BaScBS<sub>4</sub> [P2<sub>1</sub>/m, monoclinic] / DFT-r2SCAN (remark: has imaginary modes; without LO-TO splitting) / highest Γ-point phonon frequency: 673 1/cm
HfPt<sub>2</sub>S<sub>2</sub>Se<sub>4</sub> [C2/m, monoclinic] / rVV10 (remark: without LO-TO splitting) / highest Γ-point phonon frequency: 304 1/cm